{"formula": "beta-gallium oxide", "case": "substitutional carbon on the oxygen site adjacent to hydrogen at an interstitial site", "xc": "hybrid DFT (HSE06)", "remark": "shallow levels aren't counted", "most negative thermodynamically stable charge state [e]": -1}